DFT results

V4AlC3 MAX phase / r²SCAN / vibrational entropy (50 K): 1.6 J/(mol K) / vibrational entropy (100 K): 16.0 J/(mol K) / vibrational entropy (200 K): 66.4 J/(mol K) / vibrational entropy (298 K): 116.0 J/(mol K) / vibrational entropy (600 K): 230.4 J/(mol K) / vibrational entropy (1000 K): 326.4 J/(mol K)
Y2Cr2O7 in I41/a / r²SCAN+U / vibrational entropy (50 K): 14 J/(mol K) / vibrational entropy (100 K): 51 J/(mol K) / vibrational entropy (200 K): 134 J/(mol K) / vibrational entropy (298 K): 209 J/(mol K) / vibrational entropy (600 K): 374 J/(mol K) / vibrational entropy (1000 K): 507 J/(mol K)
MnFeS2 in P-4m2 / r²SCAN+rVV10 / vibrational entropy (50 K): 12.4 J/(mol K) / vibrational entropy (100 K): 36.4 J/(mol K) / vibrational entropy (200 K): 82.4 J/(mol K) / vibrational entropy (298 K): 116.8 J/(mol K) / vibrational entropy (600 K): 182.8 J/(mol K) / vibrational entropy (1000 K): 232.8 J/(mol K)
FrOs2O6 in Fd-3m / r²SCAN / vibrational entropy (50 K): 28.8 J/(mol K) / vibrational entropy (100 K): 71.1 J/(mol K) / vibrational entropy (200 K): 149.4 J/(mol K) / vibrational entropy (298 K): 213.3 J/(mol K) / vibrational entropy (600 K): 350.1 J/(mol K) / vibrational entropy (1000 K): 459.9 J/(mol K)
10H-ZnS in P6_3mc / r²SCAN / vibrational entropy (50 K): 5.8 J/(mol K) / vibrational entropy (100 K): 18.2 J/(mol K) / vibrational entropy (200 K): 41.2 J/(mol K) / vibrational entropy (298 K): 58.4 J/(mol K) / vibrational entropy (600 K): 91.4 J/(mol K) / vibrational entropy (1000 K): 116.4 J/(mol K) [experiment: ZnS (F-43m): standard entropy = 57.7 J/(mol K) (298 K, more stable of two crystalline forms)]
La3FeSiS7 in P6_3 / r²SCAN / vibrational entropy (50 K): 42 J/(mol K) / vibrational entropy (100 K): 128 J/(mol K) / vibrational entropy (200 K): 274 J/(mol K) / vibrational entropy (298 K): 378 J/(mol K) / vibrational entropy (600 K): 576 J/(mol K) / vibrational entropy (1000 K): 726 J/(mol K)
NiCrF6 in R-3 / r²SCAN+U / vibrational entropy (50 K): 9.6 J/(mol K) / vibrational entropy (100 K): 40.0 J/(mol K) / vibrational entropy (200 K): 109.6 J/(mol K) / vibrational entropy (298 K): 168.0 J/(mol K) / vibrational entropy (600 K): 291.2 J/(mol K) / vibrational entropy (1000 K): 389.6 J/(mol K)
HfGe2O6 in C2/c / r²SCAN / vibrational entropy (50 K): 15.3 J/(mol K) / vibrational entropy (100 K): 49.5 J/(mol K) / vibrational entropy (200 K): 117.9 J/(mol K) / vibrational entropy (298 K): 176.4 J/(mol K) / vibrational entropy (600 K): 305.1 J/(mol K) / vibrational entropy (1000 K): 412.2 J/(mol K)
Ag2Cr2O7 in C2/m / r²SCAN / vibrational entropy (50 K): 47 J/(mol K) / vibrational entropy (100 K): 113 J/(mol K) / vibrational entropy (200 K): 218 J/(mol K) / vibrational entropy (298 K): 295 J/(mol K) / vibrational entropy (600 K): 456 J/(mol K) / vibrational entropy (1000 K): 588 J/(mol K)
RhSbO4 in I4_1md / r²SCAN / vibrational entropy (50 K): 3.6 J/(mol K) / vibrational entropy (100 K): 19.8 J/(mol K) / vibrational entropy (200 K): 61.2 J/(mol K) / vibrational entropy (298 K): 98.4 J/(mol K) / vibrational entropy (600 K): 184.8 J/(mol K) / vibrational entropy (1000 K): 256.8 J/(mol K)
CsPbPO4 in Pnma / r²SCAN / vibrational entropy (50 K): 38.5 J/(mol K) / vibrational entropy (100 K): 84.7 J/(mol K) / vibrational entropy (200 K): 151.2 J/(mol K) / vibrational entropy (298 K): 199.5 J/(mol K) / vibrational entropy (600 K): 300.3 J/(mol K) / vibrational entropy (1000 K): 383.6 J/(mol K)
CaGeIrO6 in P-31c / r²SCAN / vibrational entropy (50 K): 9.9 J/(mol K) / vibrational entropy (100 K): 36.9 J/(mol K) / vibrational entropy (200 K): 100.8 J/(mol K) / vibrational entropy (298 K): 159.3 J/(mol K) / vibrational entropy (600 K): 290.7 J/(mol K) / vibrational entropy (1000 K): 398.7 J/(mol K)
KHoP4O12 in C2/c / r²SCAN / vibrational entropy (50 K): 29 J/(mol K) / vibrational entropy (100 K): 88 J/(mol K) / vibrational entropy (200 K): 209 J/(mol K) / vibrational entropy (298 K): 311 J/(mol K) / vibrational entropy (600 K): 549 J/(mol K) / vibrational entropy (1000 K): 754 J/(mol K)
Ca3HfZr2N6 in C2/m / r²SCAN / vibrational entropy (50 K): 10 J/(mol K) / vibrational entropy (100 K): 47 J/(mol K) / vibrational entropy (200 K): 143 J/(mol K) / vibrational entropy (298 K): 229 J/(mol K) / vibrational entropy (600 K): 413 J/(mol K) / vibrational entropy (1000 K): 559 J/(mol K)
LiMn(SO4)(OH) in P2_1/c / r²SCAN+U / vibrational entropy (50 K): 9.0 J/(mol K) / vibrational entropy (100 K): 36.0 J/(mol K) / vibrational entropy (200 K): 93.6 J/(mol K) / vibrational entropy (298 K): 144.0 J/(mol K) / vibrational entropy (600 K): 260.1 J/(mol K) / vibrational entropy (1000 K): 360.9 J/(mol K)
double perovskite Y2CoMnO6 / r²SCAN+U / vibrational entropy (50 K): 8 J/(mol K) / vibrational entropy (100 K): 37 J/(mol K) / vibrational entropy (200 K): 114 J/(mol K) / vibrational entropy (298 K): 183 J/(mol K) / vibrational entropy (600 K): 335 J/(mol K) / vibrational entropy (1000 K): 457 J/(mol K)